BaRa2In3Si3H3 (space group R3)
functional: PBEsol
lowest q = 0 optical phonon frequency ν_opt (minus sign if imaginary): 58.32 1/cm

1H-CaAlSi (space group P-6m2)
functional: r2SCAN
N_3d(E_F) of Ca in states/(eV·Ca atom): 0.44
N_3p(E_F) of Al in states/(eV·Al atom): 0.23
N_3p(E_F) of Si in states/(eV·Si atom): 0.16